First-principles data

Compound  Symmetry  Method  Result
Sn4Pd15Fe  P4/mmm  r2SCAN  ħω_p 2.42 eV; root-mean-square Fermi velocity 2.97 ×10⁵ m/s; λ × ρ0 29.6 ×10⁻¹⁶ Ω m²; minimum plasma frequency 2.00 eV; Drude plasma energy (maximum over directions) 2.61 eV; best-axis ρλ 25.8 ×10⁻¹⁶ Ω m²
BaLa8Co4  I4/m  r2SCAN  ħω_p 1.97 eV; root-mean-square Fermi velocity 2.58 ×10⁵ m/s; λ × ρ0 34.7 ×10⁻¹⁶ Ω m²; minimum plasma frequency 1.63 eV; Drude plasma energy (maximum over directions) 2.53 eV; best-axis ρλ 22.0 ×10⁻¹⁶ Ω m²
SnRu2Mg2  P4/mbm  r2SCAN  ħω_p 3.02 eV; root-mean-square Fermi velocity 3.61 ×10⁵ m/s; λ × ρ0 23.1 ×10⁻¹⁶ Ω m²; minimum plasma frequency 2.47 eV; Drude plasma energy (maximum over directions) 3.90 eV; best-axis ρλ 17.2 ×10⁻¹⁶ Ω m²
Co2MnMgC  P4/mmm  r2SCAN  ħω_p 2.66 eV; root-mean-square Fermi velocity 2.89 ×10⁵ m/s; λ × ρ0 21.7 ×10⁻¹⁶ Ω m²; minimum plasma frequency 2.65 eV; Drude plasma energy (maximum over directions) 2.67 eV; best-axis ρλ 21.7 ×10⁻¹⁶ Ω m²
Pt6YGe  P4/mmm  r2SCAN  ħω_p 3.60 eV; root-mean-square Fermi velocity 4.13 ×10⁵ m/s; λ × ρ0 18.0 ×10⁻¹⁶ Ω m²; minimum plasma frequency 3.52 eV; Drude plasma energy (maximum over directions) 3.76 eV; best-axis ρλ 17.0 ×10⁻¹⁶ Ω m²
Pt2MgSc  Cmmm  r2SCAN  ħω_p 6.33 eV; root-mean-square Fermi velocity 7.78 ×10⁵ m/s; λ × ρ0 10.3 ×10⁻¹⁶ Ω m²; minimum plasma frequency 3.09 eV; Drude plasma energy (maximum over directions) 7.72 eV; best-axis ρλ 7.59 ×10⁻¹⁶ Ω m²
Tm  R-3m  r2SCAN  ħω_p 2.98 eV; root-mean-square Fermi velocity 3.86 ×10⁵ m/s; λ × ρ0 22.0 ×10⁻¹⁶ Ω m²; minimum plasma frequency 1.63 eV; Drude plasma energy (maximum over directions) 3.46 eV; best-axis ρλ 16.4 ×10⁻¹⁶ Ω m²
Ni2IrSe4  Imma  r2SCAN  ħω_p 2.52 eV; root-mean-square Fermi velocity 2.83 ×10⁵ m/s; λ × ρ0 24.0 ×10⁻¹⁶ Ω m²; minimum plasma frequency 2.19 eV; Drude plasma energy (maximum over directions) 3.02 eV; best-axis ρλ 16.7 ×10⁻¹⁶ Ω m²
Ga2Au2Sr  P4/nmm  r2SCAN  ħω_p 5.25 eV; root-mean-square Fermi velocity 7.46 ×10⁵ m/s; λ × ρ0 13.7 ×10⁻¹⁶ Ω m²; minimum plasma frequency 3.83 eV; Drude plasma energy (maximum over directions) 5.83 eV; best-axis ρλ 10.8 ×10⁻¹⁶ Ω m²
IrNa5O6  C2/m  r2SCAN  ħω_p 1.12 eV; root-mean-square Fermi velocity 1.18 ×10⁵ m/s; λ × ρ0 49.1 ×10⁻¹⁶ Ω m²; minimum plasma frequency 0.87 eV; Drude plasma energy (maximum over directions) 1.40 eV; best-axis ρλ 33.4 ×10⁻¹⁶ Ω m²
IrNi6V  Amm2  r2SCAN  ħω_p 3.21 eV; root-mean-square Fermi velocity 2.24 ×10⁵ m/s; λ × ρ0 13.1 ×10⁻¹⁶ Ω m²; minimum plasma frequency 3.09 eV; Drude plasma energy (maximum over directions) 3.30 eV; best-axis ρλ 12.5 ×10⁻¹⁶ Ω m²
CaMg3Ge2  C2/m  r2SCAN  ħω_p 1.96 eV; root-mean-square Fermi velocity 3.25 ×10⁵ m/s; λ × ρ0 46.7 ×10⁻¹⁶ Ω m²; minimum plasma frequency 1.57 eV; Drude plasma energy (maximum over directions) 2.49 eV; best-axis ρλ 32.1 ×10⁻¹⁶ Ω m²
AlZnNiTi  F-43m  r2SCAN  ħω_p 4.49 eV; root-mean-square Fermi velocity 4.85 ×10⁵ m/s; λ × ρ0 11.9 ×10⁻¹⁶ Ω m²
GaHfRu2  P4/mmm  r2SCAN  ħω_p 4.79 eV; root-mean-square Fermi velocity 5.42 ×10⁵ m/s; λ × ρ0 12.6 ×10⁻¹⁶ Ω m²; minimum plasma frequency 4.45 eV; Drude plasma energy (maximum over directions) 4.95 eV; best-axis ρλ 12.1 ×10⁻¹⁶ Ω m²
Ga3Au2Ag2  C2/m  r2SCAN  ħω_p 5.68 eV; root-mean-square Fermi velocity 9.48 ×10⁵ m/s; λ × ρ0 15.7 ×10⁻¹⁶ Ω m²; minimum plasma frequency 4.23 eV; Drude plasma energy (maximum over directions) 6.88 eV; best-axis ρλ 11.7 ×10⁻¹⁶ Ω m²
PdCo2Ti3  P4/mmm  r2SCAN  ħω_p 3.29 eV; root-mean-square Fermi velocity 2.91 ×10⁵ m/s; λ × ρ0 14.5 ×10⁻¹⁶ Ω m²; minimum plasma frequency 1.06 eV; Drude plasma energy (maximum over directions) 3.96 eV; best-axis ρλ 10.1 ×10⁻¹⁶ Ω m²
Cm3CoAl3Ge2  P-62m  r2SCAN  ħω_p 2.32 eV; root-mean-square Fermi velocity 3.45 ×10⁵ m/s; λ × ρ0 36.0 ×10⁻¹⁶ Ω m²; minimum plasma frequency 2.14 eV; Drude plasma energy (maximum over directions) 2.40 eV; best-axis ρλ 35.2 ×10⁻¹⁶ Ω m²
Ag3CuY4  P4/mmm  r2SCAN  ħω_p 4.75 eV; root-mean-square Fermi velocity 6.03 ×10⁵ m/s; λ × ρ0 13.4 ×10⁻¹⁶ Ω m²; minimum plasma frequency 4.47 eV; Drude plasma energy (maximum over directions) 4.88 eV; best-axis ρλ 12.3 ×10⁻¹⁶ Ω m²
AgPdV2S4  P-3m1  r2SCAN  ħω_p 1.89 eV; root-mean-square Fermi velocity 2.28 ×10⁵ m/s; λ × ρ0 35.4 ×10⁻¹⁶ Ω m²; minimum plasma frequency 0.73 eV; Drude plasma energy (maximum over directions) 2.25 eV; best-axis ρλ 25.5 ×10⁻¹⁶ Ω m²
GaNb5Si2  I4/mcm  r2SCAN  ħω_p 2.66 eV; root-mean-square Fermi velocity 4.02 ×10⁵ m/s; λ × ρ0 29.3 ×10⁻¹⁶ Ω m²; minimum plasma frequency 2.57 eV; Drude plasma energy (maximum over directions) 2.83 eV; best-axis ρλ 26.3 ×10⁻¹⁶ Ω m²
ZnRhFeV  F-43m  r2SCAN  ħω_p 2.04 eV; root-mean-square Fermi velocity 2.03 ×10⁵ m/s; λ × ρ0 26.4 ×10⁻¹⁶ Ω m²
hcp holmium  -  r2SCAN  ħω_p 3.38 eV; root-mean-square Fermi velocity 4.05 ×10⁵ m/s; λ × ρ0 17.8 ×10⁻¹⁶ Ω m²; minimum plasma frequency 3.15 eV; Drude plasma energy (maximum over directions) 3.81 eV; best-axis ρλ 15.0 ×10⁻¹⁶ Ω m²
FeCu3S4  P-43m  r2SCAN  ħω_p 1.56 eV; root-mean-square Fermi velocity 2.20 ×10⁵ m/s; λ × ρ0 50.9 ×10⁻¹⁶ Ω m²; spin polarization of the current 100 %
SnMg2N  P63/mmc  r2SCAN  ħω_p 6.11 eV; root-mean-square Fermi velocity 9.80 ×10⁵ m/s; λ × ρ0 15.4 ×10⁻¹⁶ Ω m²; minimum plasma frequency 1.88 eV; Drude plasma energy (maximum over directions) 7.37 eV; best-axis ρλ 11.2 ×10⁻¹⁶ Ω m²
PtRu3Y4  P4/mmm  r2SCAN  ħω_p 5.26 eV; root-mean-square Fermi velocity 6.41 ×10⁵ m/s; λ × ρ0 12.4 ×10⁻¹⁶ Ω m²; minimum plasma frequency 5.19 eV; Drude plasma energy (maximum over directions) 5.30 eV; best-axis ρλ 12.1 ×10⁻¹⁶ Ω m²
ordered NbW0.5Mo0.5  F-43m  r2SCAN  ħω_p 8.13 eV; root-mean-square Fermi velocity 8.65 ×10⁵ m/s; λ × ρ0 6.73 ×10⁻¹⁶ Ω m²
Mn3Co4Ga  I4/mmm  r2SCAN  ħω_p 2.87 eV; root-mean-square Fermi velocity 2.50 ×10⁵ m/s; λ × ρ0 16.9 ×10⁻¹⁶ Ω m²; minimum plasma frequency 2.57 eV; Drude plasma energy (maximum over directions) 3.00 eV; best-axis ρλ 15.1 ×10⁻¹⁶ Ω m²
Mo2P3  C2/m  r2SCAN  ħω_p 2.76 eV; root-mean-square Fermi velocity 3.92 ×10⁵ m/s; λ × ρ0 28.1 ×10⁻¹⁶ Ω m²; minimum plasma frequency 1.71 eV; Drude plasma energy (maximum over directions) 3.94 eV; best-axis ρλ 16.5 ×10⁻¹⁶ Ω m²
Ta4ScB6  Cmmm  r2SCAN  ħω_p 3.73 eV; root-mean-square Fermi velocity 5.88 ×10⁵ m/s; λ × ρ0 22.0 ×10⁻¹⁶ Ω m²; minimum plasma frequency 2.88 eV; Drude plasma energy (maximum over directions) 4.80 eV; best-axis ρλ 14.0 ×10⁻¹⁶ Ω m²
NbV2W  Fm-3m  r2SCAN  ħω_p 7.82 eV; root-mean-square Fermi velocity 5.30 ×10⁵ m/s; λ × ρ0 4.55 ×10⁻¹⁶ Ω m²
Au7Pt5Ba  Imm2  r2SCAN  ħω_p 4.01 eV; root-mean-square Fermi velocity 5.15 ×10⁵ m/s; λ × ρ0 16.6 ×10⁻¹⁶ Ω m²; minimum plasma frequency 3.67 eV; Drude plasma energy (maximum over directions) 4.37 eV; best-axis ρλ 13.5 ×10⁻¹⁶ Ω m²
SnAs2Te4  Cmcm  r²SCAN+rVV10  ħω_p 0.40 eV; root-mean-square Fermi velocity 3.31 ×10⁵ m/s; minimum plasma frequency 0.26 eV; Drude plasma energy (maximum over directions) 0.47 eV; best-axis ρλ 833 ×10⁻¹⁶ Ω m²